DFT results

Calculations on Sr2Pd2In (Fdd2) with r2SCAN meta-GGA yield an average Bader charge of Sr of 1.32 e, an average Bader charge of Pd of -1.14 e and an average Bader charge of In of -0.36 e.